DFT results

Task: estimate the DFT (r2SCAN) result for rhombohedral Ta5GeC4 [R3m, rhombohedral].
Answer: cell volume V (hexagonal axes, 30 atoms) 368.4 Å³

Q: What does r2SCAN+SOC give for Lu3TiSn2N2 [P3m1]?
A: The cell volume V (8 atoms) is 141.3 Å³.

Task: estimate the TPSS result for orthorhombic Ga4CO4 [Cmc21, orthorhombic].
Answer: cell volume V 502.6 Å³ and number of formula units Z 4

Q: What does EAM (force field) give for tetragonal CoNi4Pd [P4/mmm, tetragonal]?
A: The cell volume V is 70.13 Å³ and the number of atoms in the cell is 6.

Q: What does DFT (LDA) give for monoclinic Cu2AgZn [Pm, monoclinic]?
A: The cell volume V is 50.88 Å³, the number of formula units Z is 1 and the volume per atom is 12.72 Å³.

Q: What does DFT (r2SCAN) give for In3AlSbP3 [Pm]?
A: The cell volume V (8 atoms) is 211.1 Å³.

Task: estimate the DFT (r2SCAN) result for Cr2WN4 [Fd-3m].
Answer: cell volume V 587.4 Å³, number of atoms in the cell 56 and volume per atom 10.49 Å³

Task: estimate the PET-MAD-S 1.6 (machine-learned potential) result for hexagonal ZrC [P-6m2, hexagonal].
Answer: cell volume V 27.33 Å³ and number of atoms in the cell 2

Task: estimate the r2SCAN+U result for cubic CsMnF3 [Pm-3m].
Answer: cell volume V (5 atoms) 81.35 Å³ and volume per atom 16.27 Å³

Q: What does MACE-MPA-0 (machine-learned potential) give for monoclinic Ba3SrHf2Se8 [C2, monoclinic]?
A: The cell volume V is 958.8 Å³, the number of formula units Z is 2 and the volume per atom is 34.24 Å³.

Task: estimate the DFT (r2SCAN) result for monoclinic Hf2Cr [C2/m, monoclinic].
Answer: cell volume V 220.0 Å³, number of formula units Z 4 and volume per atom 18.33 Å³

Task: estimate the DFT (r2SCAN) result for orthorhombic CaZnO2 [Cmcm, orthorhombic].
Answer: cell volume V (Z = 4) 199.0 Å³

Q: What does DFT (PBEsol) give for α-MgH2?
A: The cell volume V is 60.27 Å³ and the number of atoms in the cell is 6.

Task: estimate the r2SCAN+D3 result for GaSb.
Answer: cell volume V 227.0 Å³ and number of atoms in the cell 8

Q: What does MACE-MPA-0 (machine-learned potential) give for Ir3Cu [I4/mmm]?
A: The cell volume V is 110.7 Å³ and the number of formula units Z is 2.

Q: What does DFT (PBE) give for rhombohedral AgRhO2 [R-3m, rhombohedral]?
A: The cell volume V (hexagonal axes, 12 atoms) is 152.9 Å³ and the volume per atom is 12.75 Å³.